{"compound": "ZnTaO3F", "space_group": "P-1", "system": "Co on Zn's site, in the growth that favours it most", "method": "r2SCAN with HSE06 band edges", "remark": "further charges may be stable", "formation energy E_f of the defect with charge +3 for a Fermi level at the top of the valence band [eV]": -3.34, "formation energy E_f of the defect with charge +2 for a Fermi level at the top of the valence band [eV]": -2.74, "formation energy E_f of the defect with charge +1 for a Fermi level at the top of the valence band [eV]": -1.99, "formation energy E_f of the defect with charge 0 for a Fermi level at the top of the valence band [eV]": 0.25, "formation energy E_f of the defect with charge -1 for a Fermi level at the top of the valence band [eV]": 5.06, "formation energy E_f of the defect with charge -2 for a Fermi level at the top of the valence band [eV]": 10.66}
{"compound": "trigonal RbMgInBr₆", "space_group": "P312", "method": "r2SCAN+D3(BJ)-ATM", "lowest q = 0 optical phonon frequency ν_opt (minus sign if imaginary) [1/cm]": 43.14, "direction-averaged optical dielectric constant": 2.961, "long-wavelength index of refraction (isotropic average)": 1.721, "double refraction (ne − no)": -0.120}
{"compound": "monoclinic ordered In₀.₁₂₅Al₀.₈₇₅N", "space_group": "Cm", "system": "holes", "method": "HSE06 + spin-orbit coupling", "thermopower at 600 K for a doping level of 1e+18 cm⁻³ [uV/K]": 784, "thermopower at 600 K for a doping level of 1e+19 cm⁻³ [uV/K]": 586, "thermopower at 600 K for a doping level of 1e+20 cm⁻³ [uV/K]": 390, "thermopower at 600 K for a doping level of 1e+21 cm⁻³ [uV/K]": 207}
{"compound": "CrMoSi4C6", "space_group": "P3m1", "method": "PBEsol+DMFT", "largest long-lived d-shell local moment in the paramagnetic state [Bohr magnetons]": 1.598, "instantaneous d-shell moment (maximum over sites) [Bohr magnetons]": 2.341}
{"compound": "monoclinic SrNi₂O₄", "space_group": "P2₁/m", "system": "u: 10.5, double counting: following, kelvin: 600", "method": "PBEsol+DMFT at 600 K with U = 10.5 eV, paramagnetic", "DMFT bandgap Eg in the PM phase [eV]": 0.0, "maximum persistent local magnetic moment along one axis in the paramagnetic state (DMFT) [Bohr magnetons]": 1.00, "maximum DMFT instantaneous local moment √⟨m_z²⟩ [Bohr magnetons]": 1.39}
{"compound": "trigonal KTlSeO₃", "space_group": "P-3m1", "method": "r2SCAN + spin-orbit coupling", "r2SCAN+SOC band gap [eV]": 3.24}
{"compound": "SrAu3In3", "space_group": "Pmmn", "method": "DFT-r2SCAN", "intraband plasma frequency Ωp [eV]": 4.8, "rms Fermi velocity [×10⁶ m/s]": 0.79, "electronic density of states N(EF) for both spin directions [per eV per atom]": 0.33, "λ": 0.44, "transport EPC parameter": 0.43, "phonon energy at which the cumulative transport electron-phonon coupling reaches half its total [meV]": 6.5}
{"compound": "Tm(SeO3)Cl", "space_group": "Pnma", "method": "r2SCAN shifted to the HSE06 gap", "na(589 nm)": 1.77, "refractive index along the b axis at 589 nm": 1.82, "refractive index nc at 589 nm": 1.87}
{"compound": "Y5Pb3", "space_group": "P63/mcm", "method": "MS2", "net magnetic moment μ [μB/atom]": 0.0}
{"compound": "CdSiF6", "space_group": "R-3", "system": "+2% biaxial strain in the (10-10) plane", "method": "DFT-HSE06", "lowest q = 0 optical phonon frequency ν_opt (minus sign if imaginary) [1/cm]": 76.07}
{"compound": "cubic K₄MgI₆", "space_group": "Im-3m", "method": "r2SCAN+rVV10", "ΔHf [eV/atom]": -1.5}
{"compound": "tetragonal SrWO₄(112) covered by cubic Co₂MnSi(111)", "method": "r2SCAN+rVV10", "minimum atom–atom distance between film and substrate [Å]": 1.90, "dipole potential step across the interface [eV]": 0.526}